Calculated properties

formula  space group  method  volume of the unit cell (10 atoms) [Å³]  volume per atom [Å³]
orthorhombic copper metagermanate  Pmma, orthorhombic  r²SCAN0  119.6  11.96